Computed values

At the hybrid DFT (HSE06) level, triclinic Ti3CO8 (space group P1, No. 1) shows a formation energy of -2.6 eV per atom.
According to DFT (r2SCAN), tetragonal BaPd4Si2 (space group P42/mnm, No. 136) has a formation energy of -0.6 eV per atom.
According to DFT (r2SCAN), orthorhombic K5PaF9 (space group Cmc21, No. 36) has a formation energy of -3.4 eV per atom.
At the DFT (r2SCAN) level, Pt2Ag3 (space group R-3m) shows a formation energy of -0.1 eV per atom.
At the BEEF-vdW level, ScTeBr (space group C2/m) shows a formation energy of -1.5 eV per atom.
According to DFT (r2SCAN), tetragonal Zr3Ga2 (space group P4/mbm, No. 127) has a formation energy of -0.6 eV per atom.
At the r2SCAN+rVV10 level, monoclinic La6Pt2Se3S (space group C2/m, No. 12) shows a formation energy of -1.9 eV per atom.
At the DFT (r2SCAN) level, hexagonal RaPtO3 (space group P63mc, No. 186) shows a formation energy of -1.7 eV per atom.
According to r2SCAN+rVV10, monoclinic Ba6RhAs2Br3 (space group C2/m, No. 12) has a formation energy of -1.6 eV per atom.
At the r2SCAN+rVV10 level, monoclinic Y6Ge2SiTe3 (space group C2/m, No. 12) shows a formation energy of -1.4 eV per atom.
At the r2SCAN+rVV10 level, monoclinic C7H6N4Zn (space group C2/c, No. 15) shows a formation energy of 0.0 eV per atom.
According to r2SCAN+U, brownmillerite-type Sr2MnGaO5 has a formation energy of -2.7 eV per atom.
At the DFT (r2SCAN) level, tetragonal MoBe4 (space group I4/mmm, No. 139) shows a formation energy of -0.1 eV per atom.
At the BEEF-vdW level, triclinic ZnBi2F12 (space group P-1, No. 2) (remark: doubtful: it includes the strain energy of another functional's geometry) shows a formation energy of -2.0 eV per atom.
At the DFT (r2SCAN) level, Mn4Rh3Te4 (space group R3m) shows a formation energy of -0.5 eV per atom.
At the DFT (r2SCAN) level, monoclinic CsZnH3 (space group P21/c, No. 14) shows a formation energy of -0.2 eV per atom.
At the MS-PBEl level, tetragonal WTi4C5 (space group I4/m, No. 87) (remark: doubtful: it includes the strain energy of another functional's geometry) shows a formation energy of -0.8 eV per atom.
According to DFT (r2SCAN), monoclinic LiAgZrSe3 (space group P21/m, No. 11) has a formation energy of -1.1 eV per atom.
At the hybrid DFT (HSE06) level, monoclinic TaMo2Te6 (space group C2/m, No. 12) (remark: doubtful: it includes the strain energy of another functional's geometry) shows a formation energy of -0.3 eV per atom.
At the DFT (r2SCAN) level, cubic Th3Rh3Sb4 (space group I-43d, No. 220) shows a formation energy of -1.1 eV per atom.
At the DFT-PBEsol level, orthorhombic Sc2Cr3Ge4 (space group Pnma, No. 62) shows a formation energy of -0.5 eV per atom.
At the OFR2 level, orthorhombic CoNi3 (space group Pmmn, No. 59) (remark: doubtful: it includes the strain energy of another functional's geometry) shows a formation energy of 0.0 eV per atom.
According to DFT (r2SCAN), monoclinic bismuth niobate (space group C2/c, No. 15) has a formation energy of -2.3 eV per atom.
According to DFT (r2SCAN), monoclinic Ti2Nb2C3 (space group C2/m, No. 12) has a formation energy of -0.8 eV per atom.
At the r2SCAN+D3 level, tetragonal CsPb2Br5 (space group I4/mcm, No. 140) shows a formation energy of -1.3 eV per atom.
At the DFT (r2SCAN) level, tetragonal Y2CoIn (space group P4/mmm, No. 123) shows a formation energy of -0.4 eV per atom.
At the DFT (LDA) level, Ag2ZnGeS2Se2 (space group Fmm2) shows a formation energy of -0.3 eV per atom.
According to DFT (r2SCAN), orthorhombic Cr8P5 (space group Amm2, No. 38) has a formation energy of -0.4 eV per atom.
At the r2SCAN+D3 level, cubic Ru3Sn7 (space group Im-3m, No. 229) shows a formation energy of -0.2 eV per atom.
According to r2SCAN+U, CoSO4 (space group Pmn21) has a formation energy of -1.5 eV per atom. Experiment gives CoSO4 (phase not stated) a formation enthalpy of -888.3 kJ/mol, or -1.534 eV/atom (298 K).
At the DFT (r2SCAN) level, trigonal Hf2SnPtS8 (space group P3m1, No. 156) (remark: doubtful: it includes the strain energy of another functional's geometry) shows a formation energy of -1.2 eV per atom.
According to r2SCAN+rVV10, monoclinic K2PuO2Cl4 (space group C2/m, No. 12) has a formation energy of -2.3 eV per atom.